Calculated properties

Crystal	Space group	Theory	Result
As1 Se1 Th1	P4/nmm	SevenNet-l3i5 (machine-learned potential)	conventional cell volume (6 atoms) 147.0 Å³
TaO(PO4) (tantalum oxide phosphate)	Cc	r2SCAN	volume of the unit cell 355.9 Å³; number of atoms in the cell 28
As1 Li1 Mn3 Te2	P21/m	r2SCAN	volume of the conventional unit cell 356.4 Å³; number of atoms in the cell 14
orthorhombic zinc tin nitride	Pna21	PBEsol	unit cell volume 213.3 Å³; number of atoms in the cell 16; volume per atom 13.33 Å³
C11b TaNi2	-	SOGGA	unit cell volume 76.07 Å³; number of formula units Z 2
zincblende SiGe	F-43m	PBE	volume of the conventional unit cell 175.6 Å³; number of formula units Z 4; volume per atom 21.95 Å³
Ge1 I2 La2	R-3m	rev-vdW-DF2	cell volume (hexagonal axes, Z = 3) 556.0 Å³
B2 C1 Hf2 Zr1	P3m1	PBEsol	unit-cell volume 80.24 Å³; number of atoms in the cell 6
Bi1 Cs3 Te3	Cmc21	PBE	cell volume (28 atoms) 1609 Å³
C3 Mo2 Sm2	C2/m	r2SCAN	unit cell volume (14 atoms) 217.6 Å³
Ni1 Rh4 V5	Pmmm	r2SCAN	volume of the conventional unit cell 131.8 Å³; number of atoms in the cell 10; volume per atom 13.18 Å³
BeGeAs2	R3m	MACE-MPA-0 (machine-learned potential)	unit cell volume (hexagonal axes, Z = 3) 243.3 Å³
Rb1 Se2 V1	Fddd	PBEsol	unit cell volume 1868 Å³; number of atoms in the cell 64
Hg1 Te3 Zn2	P3m1	PET-OMat-S (machine-learned potential)	unit cell volume 191.5 Å³; number of atoms in the cell 6
SrRuZnH6	R3m	HSE06	unit cell volume (hexagonal axes) 291.8 Å³; number of formula units Z 3
K1 O6 Rb3 Te2	P-3m1	r2SCAN	volume of the conventional unit cell 268.7 Å³; number of formula units Z 1; volume per atom 22.39 Å³